First-principles data

Within r2SCAN meta-GGA, nickel palladium arsenide (Ni$_{7}$Pd$_{2}$As$_{2}$) (P$\bar{1}$) is found to have a magnetic moment per formula unit of 0.00 μB. ZnSn$_{4}$O$_{2}$(BO$_{3}$)$_{2}$ (P$\bar{4}$) was studied in r2SCAN meta-GGA, where its total spin moment equals 0.00 μB per formula unit. rubidium copper manganese chloride (Rb$_{2}$CuMnCl$_{6}$) (C2/m) was studied in r2SCAN+U+rVV10 (remark: the magnetic order is undecided), where its total spin moment per formula unit equals 4.0 μB. Within r2SCAN meta-GGA, MnGa$_{2}$SbO$_{8}$ (Cmmm) is found to have a total spin moment per formula unit of 2.01 μB. Ca2FePdH6 (Fm-3m) was studied in r2SCAN meta-GGA, where its total moment μ$_{tot}$ equals 0.00 μB per formula unit. bismuth cobalt fluoride (BiCoF$_{6}$) (P$\bar{1}$) was studied in r2SCAN+U, where its total spin moment equals 0.00 μB/formula unit. Within r2SCAN+rVV10, ZnGeBiAs (I2$_{1}$2$_{1}$2$_{1}$) is found to have a magnetic moment per formula unit of 0.00 μB. magnesium palladium fluoride (MgPdF$_{6}$) (R$\bar{3}$) was studied in r2SCAN meta-GGA, where its net magnetic moment per f.u. equals 0.00 Bohr magnetons.